DFT results

Calculations on rubidium hexachloroantimonate(V) (RbSbCl6) (space group No. 148) with r2SCAN+rVV10 yield a mass per unit volume of 3.18 g cm⁻³, a decomposition energy ΔEd (compound minus competing phases) of 14 meV per atom and an atomisation energy per atom of 2.79 eV/atom.

Calculations on CaPbTi2O6 (space group No. 26) with DFT-r2SCAN yield a mass per unit volume of 6.14 g cm⁻³, a decomposition energy ΔEd (compound minus competing phases) of 21 meV per atom and an atomisation energy per atom of 6.11 eV/atom.

With DFT-r2SCAN, we obtain for LiNbO3-type zinc metatitanate (space group No. 161) a mass per unit volume of 5.22 g cm⁻³, a decomposition energy ΔEd (compound minus competing phases) of 35 meV per atom and an atomisation energy per atom of 5.56 eV/atom. Experiment gives ZnTiO3 (R-3) a density of 5.16 g/cm³.

Calculations on antifluorite dilithium sulfide (space group No. 225) with DFT-r2SCAN yield a mass per unit volume of 1.66 g cm⁻³, a decomposition energy ΔEd (compound minus competing phases) of -789 meV per atom and an atomisation energy per atom of 3.55 eV/atom. Measurements on it find a density of 1.64 g/cm³ (cubic, 298 K) and a cohesive energy of 3.59 eV per atom (heats of formation).

Calculations on SrCaFe2O5 (space group Cc) with r2SCAN+U yield a mass per unit volume of 4.53 g cm⁻³.

With r2SCAN+rVV10, we obtain for ThZr3 (space group No. 221) a mass per unit volume of 8.41 g cm⁻³, a decomposition energy ΔEd (compound minus competing phases) of 88 meV per atom, an atomisation energy per atom of 5.99 eV/atom and a DOS(EF) of 1.15 per eV per atom.

With r2SCAN+rVV10, we obtain for KLaRhH6 (space group Pmmm) a mass per unit volume of 4.46 g cm⁻³, a decomposition energy ΔEd (compound minus competing phases) of 52 meV per atom, an atomisation energy per atom of 3.27 eV/atom and a DOS(EF) of 0.07 per eV per atom.

Calculations on B2 ScPt (space group No. 221) with DFT-PBE yield a mass per unit volume of 11.06 g cm⁻³, an atomisation energy per atom of 6.05 eV/atom and a DOS(EF) of 0.63 per eV per atom.

With DFT-PBE, we obtain for LiCa2MnH6 (space group No. 225) a mass per unit volume of 2.69 g cm⁻³ and an atomisation energy per atom of 2.76 eV/atom.

With DFT-r2SCAN, we obtain for Ca2TlIn3 (space group No. 156) a mass per unit volume of 6.35 g cm⁻³, a decomposition energy ΔEd (compound minus competing phases) of 3 meV per atom, an atomisation energy per atom of 2.78 eV/atom and a DOS(EF) of 0.15 per eV per atom.

Calculations on Mo2ReC2 (space group No. 139) with DFT-PBE yield a mass per unit volume of 11.77 g cm⁻³, a decomposition energy ΔEd (compound minus competing phases) of 156 meV per atom, an atomisation energy per atom of 7.18 eV/atom and a DOS(EF) of 0.33 per eV per atom.

Calculations on CaNiSn (space group No. 14) with DFT-r2SCAN yield a mass per unit volume of 5.37 g cm⁻³, a decomposition energy ΔEd (compound minus competing phases) of 16 meV per atom, an atomisation energy per atom of 3.82 eV/atom and a DOS(EF) of 0.32 per eV per atom.

With DFT-r2SCAN, we obtain for Co2ZnGa (space group No. 139) a mass per unit volume of 8.94 g cm⁻³, an atomisation energy per atom of 3.51 eV/atom and a DOS(EF) of 0.54 per eV per atom.

With r2SCAN+rVV10, we obtain for LiBi2SbO6 (space group No. 146) a mass per unit volume of 8.24 g cm⁻³, a decomposition energy ΔEd (compound minus competing phases) of 30 meV per atom and an atomisation energy per atom of 4.27 eV/atom.

With r2SCAN+U+rVV10, we obtain for Na2CuV2F14 (space group P21/c) a mass per unit volume of 2.75 g cm⁻³ and a decomposition energy ΔEd (compound minus competing phases) of 58 meV per atom.

Calculations on CsAgCdH4 (space group No. 216) with DFT-r2SCAN yield a mass per unit volume of 3.90 g cm⁻³, a decomposition energy ΔEd (compound minus competing phases) of 98 meV per atom and an atomisation energy per atom of 2.04 eV/atom.

With r2SCAN+U, we obtain for RbCo2F7 (space group No. 141) a mass per unit volume of 4.03 g cm⁻³.

With r2SCAN+rVV10, we obtain for indium monophosphide (InP) (space group No. 136) a mass per unit volume of 4.51 g cm⁻³ and an atomisation energy per atom of 3.37 eV/atom. When InP (cubic -43m, F-43m) is measured, the density is 4.787 g/cm³. When InP (zincblende, F-43m) is measured, the cohesive energy is 159 kcal/mol.

With DFT-r2SCAN, we obtain for Be6Nb2VN9 (space group No. 1) a mass per unit volume of 4.12 g cm⁻³ and an atomisation energy per atom of 5.72 eV/atom.

With DFT-PBEsol, we obtain for hcp osmium a mass per unit volume of 22.71 g cm⁻³, an average nearest-neighbor distance of 2.669 Å, an a-axis lattice constant of 2.731 Å, a cell length c of 4.307 Å and a mean Os-site bond distance (CN = 12) of 2.700 Å. When it is measured, the density is 22.48 g/cm³ (hcp, 298 K) and a = 2.735, c = 4.318 Å (hcp).

Calculations on CuCrSe2 (space group R3m) with DFT-r2SCAN yield a mass per unit volume of 5.95 g cm⁻³, a decomposition energy ΔEd (compound minus competing phases) of 37 meV per atom and an atomisation energy per atom of 3.69 eV/atom.

Calculations on LaTiO3(OH) (space group No. 39) with r2SCAN+rVV10 yield a mass per unit volume of 4.95 g cm⁻³, a decomposition energy ΔEd (compound minus competing phases) of 109 meV per atom and an atomisation energy per atom of 6.30 eV/atom.

With r2SCAN+rVV10, we obtain for Sr2HfS4 (space group No. 139) a mass per unit volume of 4.47 g cm⁻³ and an atomisation energy per atom of 5.39 eV/atom.

Calculations on bismuth(III) bromide (BiBr3) (space group No. 71) with r2SCAN+D4 yield a mass per unit volume of 5.32 g cm⁻³ and a decomposition energy ΔEd (compound minus competing phases) of 42 meV per atom. Experiment gives BiBr3 (P21/c) a density of 5.6 g/cm³.

Calculations on NbSeBr (space group No. 186) with r2SCAN+D4 yield a mass per unit volume of 6.14 g cm⁻³ and a decomposition energy ΔEd (compound minus competing phases) of 45 meV per atom.

With r2SCAN+rVV10, we obtain for ZrCu2Si2 (space group No. 139) a mass per unit volume of 6.45 g cm⁻³, a decomposition energy ΔEd (compound minus competing phases) of -23 meV per atom and a DOS(EF) of 0.20 per eV per atom.

Calculations on PaCoAsH2 (space group No. 187) with DFT-r2SCAN yield a mass per unit volume of 10.33 g cm⁻³, a decomposition energy ΔEd (compound minus competing phases) of 87 meV per atom, an atomisation energy per atom of 4.21 eV/atom and a DOS(EF) of 0.44 per eV per atom.

Calculations on Sr4MnO5 (space group R-3m) with r2SCAN+U yield a mass per unit volume of 5.11 g cm⁻³.

Calculations on ScPt2Al (space group Fm-3m) with DFT-r2SCAN yield a mass per unit volume of 11.98 g cm⁻³, an atomisation energy per atom of 5.93 eV/atom and a DOS(EF) of 0.42 per eV per atom.

With DFT-r2SCAN, we obtain for ordered Mg0.4Hg0.4Zn0.2Pd (space group No. 123) a mass per unit volume of 10.85 g cm⁻³, a decomposition energy ΔEd (compound minus competing phases) of 43 meV per atom, an atomisation energy per atom of 3.13 eV/atom and a DOS(EF) of 0.39 per eV per atom.

With DFT-r2SCAN, we obtain for MgMnGe (space group No. 129) a mass per unit volume of 4.79 g cm⁻³, a decomposition energy ΔEd (compound minus competing phases) of -36 meV per atom, an atomisation energy per atom of 3.24 eV/atom and a DOS(EF) of 0.29 per eV per atom.

Calculations on Ba2ZnF6 (space group I4/mmm) with DFT-r2SCAN yield a mass per unit volume of 5.56 g cm⁻³, a decomposition energy ΔEd (compound minus competing phases) of 4 meV per atom and an atomisation energy per atom of 4.87 eV/atom.